DFT-LDA gives HfNi2Ga (Fm-3m) (on the lattice of TiNi2Ga) a net magnetization of 0.00 Bohr magnetons per atom.
r2SCAN meta-GGA gives Zr2FeCo (Fm-3m) a net magnetization of 0.32 Bohr magnetons per atom.
r2SCAN meta-GGA gives Ni3Ga3Ge2 (R-3m) a net magnetization of 0.00 Bohr magnetons per atom.
r2SCAN meta-GGA gives ZrTaMn (Imma) a net magnetization of 0.00 Bohr magnetons per atom.
r2SCAN meta-GGA predicts that Cr2C (P-3m1) has a net magnetization of 0.00 Bohr magnetons per atom.
r2SCAN+rVV10 gives SrCaHf2O6 (P21/m) a net magnetization of 0.00 Bohr magnetons per atom.
r2SCAN meta-GGA gives M-ErTaO4 (remark: 4f moments left out) a net magnetization of 0.00 Bohr magnetons per atom.
r2SCAN meta-GGA predicts that Sr7AuGa16Te16Se16 (P2) has a net magnetization of 0.00 Bohr magnetons per atom.
r2SCAN meta-GGA predicts that Ac5Sn2O12 (C2/m) has a net magnetization of 0.05 Bohr magnetons per atom.
r2SCAN meta-GGA gives ZrTiInAl (P4mm) a net magnetization of 0.00 Bohr magnetons per atom.
r2SCAN meta-GGA gives MnPt5 (Cmmm) a net magnetization of 0.86 Bohr magnetons per atom.
AM05+SOC predicts that Sc3Hf2TaCo6 (Cmmm) has a net magnetization of 0.25 Bohr magnetons per atom.
HSE06+D3 gives (NO2)8Ag(PF6)7F6 (Cmmm) a net magnetization of 0.00 Bohr magnetons per atom.
r2SCAN meta-GGA predicts that Ac2CrTeO8 (P-1) has a net magnetization of 0.00 Bohr magnetons per atom.
r2SCAN meta-GGA gives ordered Sr0.5Ca0.5FeAsF (P4mm) a net magnetization of 0.00 Bohr magnetons per atom.
r2SCAN meta-GGA gives BaEuZn4Si3Ge (Cm) (2 + 2 superlattice) a net magnetization of 0.69 Bohr magnetons per atom.